crystal & space group & functional & remark & result \\
\hline
trigonal SiPCl & P3m1 & DFT (r2SCAN) & - & unit-cell volume (Z = 1) 70.89 Å³ \\
tetragonal Ca3F2Br4 & I4/mmm & DFT-PBE & - & unit-cell volume 623.6 Å³; number of atoms in the cell 18 \\
Ba2LaTaO6 & R-3 & BEEF-vdW & - & unit-cell volume (hexagonal axes, Z = 3) 498.6 Å³ \\
tetragonal In5NiHo & P4/mmm & r2SCAN+rVV10 & - & unit-cell volume (Z = 1) 151.9 Å³ \\
Ba2Ca2Zn2AsPBi2 & Cm & MACE-MPA-0+D3(BJ) (machine-learned potential) & - & unit-cell volume 570.0 Å³; number of formula units Z 2; volume per atom 28.50 Å³ \\
hexagonal GaRhPu & P-62m & DFT (r2SCAN) & - & unit-cell volume 171.3 Å³; number of formula units Z 3 \\
β-tridymite SiO2 & P63/mmc & revPBE+D3(BJ) & - & unit-cell volume (Z = 4) 206.8 Å³ \\
rhombohedral perovskite lanthanum aluminum oxide & - & DFT-PBE & - & unit-cell volume (hexagonal axes, Z = 6) 336.1 Å³; volume per atom 11.20 Å³ \\
tetragonal CuSrCl4 & I4/mcm & hybrid DFT (HSE06) & not the ground state & unit-cell volume 608.4 Å³; number of atoms in the cell 24 \\
Al2Ir & Pmmm & DFT (r2SCAN) & - & unit-cell volume 84.91 Å³; number of formula units Z 2 \\
rhombohedral As2S2Se & R-3m & rVV10 & - & unit-cell volume (hexagonal axes, 15 atoms) 333.0 Å³ \\
hexagonal FeCo & P-6m2 & DFT-PBE & not the ground state & unit-cell volume (Z = 1) 22.67 Å³; volume per atom 11.34 Å³ \\
rhombohedral BiCa3Ba3Sb2H3 & R32 & hybrid DFT (HSE06) & - & unit-cell volume (hexagonal axes) 1040 Å³; number of formula units Z 3; volume per atom 28.88 Å³ \\
hcp Ag & P63/mmc & r2SCAN-L & - & unit-cell volume 35.50 Å³; number of atoms in the cell 2; volume per atom 17.75 Å³ \\
cubic dilithium tungstate & Fd-3m & optB88-vdW & - & unit-cell volume (Z = 8) 617.8 Å³ \\
monoclinic Zn2HgS3 & Cm & GAM & - & unit-cell volume (12 atoms) 276.4 Å³ \\
wurtzite aluminium antimonide & P63mc & PET-OMat-S (machine-learned potential) & - & unit-cell volume 120.9 Å³; number of atoms in the cell 4 \\
orthorhombic AlIn2As2Sb & Imm2 & DFT-PBE & - & unit-cell volume (Z = 2) 358.7 Å³ \\
tetragonal ZnLi2GeTe4 & I-4 & SCAN+rVV10 & - & unit-cell volume (16 atoms) 468.5 Å³; volume per atom 29.28 Å³ \\
palmierite-type lead(II) orthovanadate & - & r2SCAN+U & - & unit-cell volume (hexagonal axes) 566.7 Å³; number of formula units Z 3 \\
MgAg3 & I4/mmm & hybrid DFT (HSE06) & - & unit-cell volume (Z = 2) 143.1 Å³ \\
rhombohedral InCdRhNa2 & R3m & r2SCAN+rVV10 & - & unit-cell volume (hexagonal axes, 15 atoms) 302.9 Å³ \\
trigonal ordered Cd0.75Zn0.25S & P3m1 & DFT (r2SCAN) & - & unit-cell volume (8 atoms) 191.9 Å³ \\
Cu2FeBr6 & C2/c & r2SCAN+U+rVV10 & - & unit-cell volume (36 atoms) 996.8 Å³; volume per atom 27.69 Å³ \\